MgCdSn2As4 (I-4) | r²SCAN | cell volume 447.7 Å³ | number of formula units Z 2
monoclinic LiInGe2O6 (#15) | r²SCAN | conventional cell volume (Z = 4) 484.0 Å³
CsRbBr2I4 (R-3m) | PET-MAD-S 1.6 (machine-learned potential) | cell volume V (hexagonal axes, 24 atoms) 1073 Å³
Zr3Co8Cu (R3m) | r²SCAN | unit cell volume (hexagonal axes, 36 atoms) 481.0 Å³